First-principles data

an optimally tuned hybrid with spin-orbit coupling run on AgCuZnGeTe4 (space group I-4) finished: calculated band gap = 0.84 eV
DFT-HSE06 run on CaRh3O6 (space group P21/m) finished: calculated least direct gap = 1.40 eV
DFT-r2SCAN run on Ag1 Cu6 Ga1 (space group P-6m2, No. 187) finished: absorption of a small sphere in water (400 to 700 nm) = 22 μm²/μm³, absorption of a small sphere in water (700 to 1350 nm) = 2.1 μm²/μm³
r2SCAN+rVV10 run on non-crystalline Ge–Te–Se (33 at.% Ge, 40 at.% Te and 27 at.% Se) (remark: a learned potential made the glass; this method failed its lab check; its conductivities tend to be low) finished: Allen-Feldman thermal conductivity at 300 K = 0.132 W/(m K), thermal diffusivity at 300 K = 0.107 mm²/s